Computed values

According to PBEsol, FeCoNi in Imm2 has a net magnetic moment per formula unit of 4.76 μB.

At the r2SCAN+U level, TlMnO3 in P-1 shows a net magnetic moment per formula unit of 4.0 μB.